First-principles data

* B5Bi2As2Sb (R3m), +2% biaxial strain in the (0001) plane, other dimensions held: MACE-MPA-0 (machine-learned potential) minimum optical phonon frequency ω_min at the Γ point (imaginary modes negative) 42.27 cm⁻¹
* Ga4AsBi3 (I-42m), on the lattice of Ga4AsSb3: PBEsol minimum optical phonon frequency ω_min at the Γ point (imaginary modes negative) 21.70 cm⁻¹
* WVNbTi (F-43m, #216), at 1.5 GPa: PBEsol minimum optical phonon frequency ω_min at the Γ point (imaginary modes negative) 169.3 cm⁻¹
* MoCrTi (Imma, #74): r2SCAN minimum optical phonon frequency ω_min at the Γ point (imaginary modes negative) 168.1 cm⁻¹
* HfZnO3 (R3c, #161): r2SCAN minimum optical phonon frequency ω_min at the Γ point (imaginary modes negative) 80.43 cm⁻¹, ⟨ε_∞⟩ 4.383, directionally averaged long-wavelength refractive index 2.094, optical birefringence (extraordinary minus ordinary) -0.031
* Sn2Ru2LaSc (P4mm, #99): PBEsol minimum optical phonon frequency ω_min at the Γ point (imaginary modes negative) 84.13 cm⁻¹, phonon resistivity ρ_ph perpendicular to c at room temperature 48.72 uOhm cm, ρ_ph(300 K) along c 77.95 uOhm cm, λ_ep 0.352, electronic mean free path at room temperature 4.426 nm
* AlPd2Ta (P4/mmm, #123), +1% biaxial strain in the (001) plane: HSE06 minimum optical phonon frequency ω_min at the Γ point (imaginary modes negative) 116.1 cm⁻¹
* AlRhWNb (P4mm, #99): PBEsol minimum optical phonon frequency ω_min at the Γ point (imaginary modes negative) 95.04 cm⁻¹
* Rb2LiIrI6 (P-3m1), at 4 GPa: LDA minimum optical phonon frequency ω_min at the Γ point (imaginary modes negative) -29.90 cm⁻¹
* Zn2BeSeTe2 (P6_3mc, #186): PBEsol minimum optical phonon frequency ω_min at the Γ point (imaginary modes negative) 29.00 cm⁻¹
* TiS (I4_1md, #109): HSE06 minimum optical phonon frequency ω_min at the Γ point (imaginary modes negative) 218.1 cm⁻¹
* GaMnV (I4mm, #107): PBEsol minimum optical phonon frequency ω_min at the Γ point (imaginary modes negative) 186.4 cm⁻¹